{"formula": "La5YAl6", "sg": "No. 71", "xc": "r2SCAN", "real part ε1 of the complex permittivity for 633 nm light": -5.2, "ε2 at 633 nm": 24}
{"formula": "Ta5VW6", "sg": "No. 71", "xc": "r2SCAN", "real part ε1 of the complex permittivity for 633 nm light": -2.5, "ε2 at 633 nm": 17}
{"formula": "Sb2Se", "sg": "No. 35", "xc": "r2SCAN+rVV10", "real part ε1 of the complex permittivity for 633 nm light": -3.4, "ε2 at 633 nm": 26}
{"formula": "BaZn2GeSi", "sg": "No. 107", "xc": "r2SCAN", "real part ε1 of the complex permittivity for 633 nm light": 7.9, "ε2 at 633 nm": 23}
{"formula": "Y3IrAl3Ge2", "sg": "No. 189", "xc": "r2SCAN", "real part ε1 of the complex permittivity for 633 nm light": 13, "ε2 at 633 nm": 21}
{"formula": "W3NiRh4", "sg": "I4/mmm", "xc": "r2SCAN", "real part ε1 of the complex permittivity for 633 nm light": 4.2, "ε2 at 633 nm": 41}
{"formula": "Sc3Ni", "sg": "No. 62", "xc": "r2SCAN", "real part ε1 of the complex permittivity for 633 nm light": -0.50, "ε2 at 633 nm": 20}
{"formula": "Ag4Te2S", "sg": "C2/m", "xc": "r2SCAN", "real part ε1 of the complex permittivity for 633 nm light": 7.7, "ε2 at 633 nm": 12}
{"formula": "MgIn8Sn2", "sg": "No. 12", "xc": "r2SCAN", "real part ε1 of the complex permittivity for 633 nm light": -27, "ε2 at 633 nm": 27}
{"formula": "perovskite-type YRh3B", "sg": "No. 221", "xc": "r2SCAN", "real part ε1 of the complex permittivity for 633 nm light": 13, "ε2 at 633 nm": 30}
{"formula": "SrCa2GeO", "sg": "No. 123", "xc": "r2SCAN", "real part ε1 of the complex permittivity for 633 nm light": 8.9, "ε2 at 633 nm": 8.7}
{"formula": "Mn2AlSi", "sg": "No. 139", "xc": "r2SCAN", "real part ε1 of the complex permittivity for 633 nm light": 4.4, "ε2 at 633 nm": 22}